Calculated properties

## β-tin silicon
DFT-LDA results
cell volume (4 atoms): 59.02 Å³

## Sr2PbTi3O9 (P4/mmm)
GGA-PBE results
unit cell volume: 185.0 Å³
number of formula units Z: 1
volume per atom: 12.33 Å³